Computed values

Crystal  Symmetry  Theory  Result
Ba8Ge19WSi12O72  Pm  DFT-r2SCAN  cell volume V 1520 Å³; number of atoms in the cell 112
AgTi  P-6m2  EAM (force field)  unit cell volume 105.7 Å³; number of atoms in the cell 6; volume per atom 17.62 Å³
C2Hf4SnZn  P-6m2  DFT-r2SCAN  volume of the unit cell 134.6 Å³; number of formula units Z 1
silver iodide  P42/mmc  DFT-r2SCAN  unit-cell volume (Z = 2) 145.0 Å³